Computed values

Crystal & Symmetry & Functional & Remark & Result \\
\hline
hexagonal La$_2$PdPtP$_2$ & P$\bar{6}$m2 & r²SCAN & - & cell volume 127.0 Å³; number of atoms in the cell 6 \\
hexagonal InAg$_6$Al & P$\bar{6}$m2 & r²SCAN & - & volume of the unit cell 140.1 Å³; number of formula units Z 1 \\
cubic PbZrO3 & Pm-3m & GGA-PBEsol & - & volume of the conventional unit cell (Z = 1) 70.99 Å³ \\
orthorhombic cadmium metatitanate (CdTiO$_3$) & Pnma & PET-MAD-S 1.6 (machine-learned potential) & - & volume of the unit cell (Z = 4) 219.3 Å³; volume per atom 10.97 Å³ \\
monoclinic TaZr$_3$Si$_4$ & Pm & DFT-LDA & - & unit-cell volume (Z = 2) 262.7 Å³ \\
monoclinic In$_2$AlAs$_3$ & Cm & r²SCAN & - & conventional cell volume 267.0 Å³; number of atoms in the cell 12 \\
orthorhombic mercury(II) selenide (HgSe) & Pmn2$_1$ & GGA-PBEsol & - & unit cell volume 320.5 Å³; number of atoms in the cell 12; volume per atom 26.71 Å³ \\
monoclinic Ga$_5$Al$_7$ & C2/m & MACE-MPA-0 (machine-learned potential) & - & unit-cell volume 412.8 Å³; number of atoms in the cell 24; volume per atom 17.20 Å³ \\
orthorhombic Ta$_2$CN & Imm2 & PET-MAD-S 1.6 (machine-learned potential) & - & volume of the unit cell 178.2 Å³; number of atoms in the cell 16; volume per atom 11.14 Å³ \\
rhombohedral caesium hexafluorotantalate (CsTaF$_6$) & R$\bar{3}$ & HSE & doubtful: it relaxed to a cell whose proportions differ from the given one's by over 8% & volume of the conventional unit cell (hexagonal axes) 706.0 Å³; number of atoms in the cell 24 \\
rhombohedral CuFe$_2$IO$_6$ & R3 & HISS & - & unit cell volume (hexagonal axes) 347.9 Å³; number of formula units Z 3; volume per atom 11.60 Å³ \\
hexagonal V$_2$CIn & P6$_3$/mmc & GGA-PBEsol & - & unit cell volume (8 atoms) 103.7 Å³; volume per atom 12.97 Å³ \\